Computed values

With r2SCAN+rVV10 with HSE06 band edges, we obtain for the point defect S<sub>Cl</sub> in ordered MgBr<sub>0.5</sub>Cl<sub>1.5</sub> (space group R-3m, No. 166) a FWHM at room temperature of the luminescence from electron capture by a centre of charge 0 of 0.55 eV.
Calculations on Al on Y's site in YAB (YAl3(BO3)4) (space group R32) with r2SCAN with HSE06 band edges yield a 300 K emission peak width (FWHM) for capture of a VBM hole by the -1 charge state of 0.89 eV.
Calculations on the point defect Li<sub>Mg</sub> in Ga<sub>2</sub>MgGeN<sub>4</sub> (space group I-42m, No. 121) with r2SCAN with HSE06 band edges (remark: further charges may be stable) yield a FWHM at room temperature of the luminescence from electron capture by a centre of charge 0 of 0.53 eV.
Calculations on the point defect V<sub>Al</sub> in AlCd<sub>2</sub>AgS<sub>4</sub> (space group I-42m, No. 121) with r2SCAN with HSE06 band edges (remark: further charges may be stable) yield a FWHM at room temperature of the luminescence from electron capture by a centre of charge 0 of 0.26 eV.